crystal, space group, system, method, work function [eV]
SrNi2Ge2, I4/mmm, "(112) surface, no spin", PBE, 3.71